{"formula": "MgY₃O", "sg": "Pm-3m, No. 221", "xc": "LDA", "conventional cell volume [Å³]": 105.5, "number of atoms in the cell": 5, "volume per atom [Å³]": 21.11}
{"formula": "Cu2NiSn", "sg": "Pmmn", "xc": "PBE", "conventional cell volume (Z = 2) [Å³]": 114.8}
{"formula": "rutile tin dioxide", "sg": "P4₂/mnm, No. 136", "xc": "rigid-ion Morse (force field)", "conventional cell volume (6 atoms) [Å³]": 71.80, "volume per atom [Å³]": 11.97}
{"formula": "SnSi6CGe6", "sg": "Cm", "xc": "GFN1-xTB (tight binding)", "conventional cell volume (Z = 2) [Å³]": 597.5}